| Crystal | Symmetry | Theory | Cohesive energy [eV/atom] | Density [g/cm³] | Formation energy with spin-orbit coupling [eV/atom] |
|---|---|---|---|---|---|
| PuNpI6 | C2/c, no. 15 | r²SCAN+rVV10 | 3.56 | 5.73 | -1.337 |